crystal, symmetry, method, result
HfZrVTe6, No. 146, r2SCAN+D3(BJ), cell volume V (hexagonal axes) 780.2 Å³; number of atoms in the cell 27
Lu2S3, No. 70, PBEsol, unit cell volume 1858 Å³; number of atoms in the cell 80
Ag2Ti3TeP6O24, R3, PBEsol, unit cell volume (hexagonal axes) 1425 Å³; number of formula units Z 3
CuGaSiSe4, No. 82, HSE06, unit cell volume 330.4 Å³; number of atoms in the cell 14
Ga6N3P2As, No. 25, r2SCAN, unit cell volume 188.9 Å³; number of formula units Z 1
LiOCN, No. 160, PBE, "volume of the unit cell (hexagonal axes, Z = 3) 136.8 Å³"
AgY2Ge2, No. 127, PET-OMAD-S (machine-learned potential), unit cell volume (Z = 2) 209.4 Å³
Hf2Ti2Al3, No. 191, SCAN+rVV10, volume of the conventional unit cell (7 atoms) 121.0 Å³